DFT results

| formula | space group | method | result |
|---|---|---|---|
| MgW2CoP4 | P-6m2, hexagonal | r2SCAN+rVV10 | unit-cell volume (Z = 10) 1159 Å³ |
| Rb2KPdCl2F4 | I4/m | PET-MAD-S 1.6 (machine-learned potential) | cell volume V 449.8 Å³; number of formula units Z 2; volume per atom 22.49 Å³ |